We ran r2SCAN+rVV10 on ScCs₉O₄ (#140) and found that its mean Bader atomic volume of cesium is 76.4 Å³, its mean Bader atomic volume of scandium is 9.9 Å³ and its mean Bader atomic volume of oxygen is 19.8 Å³.
We ran r²SCAN on Pt₅Rh₄Co (#47) and found that its mean Bader atomic volume of cobalt is 10.1 Å³, its mean Bader atomic volume of rhodium is 13.5 Å³ and its mean Bader atomic volume of platinum is 15.9 Å³.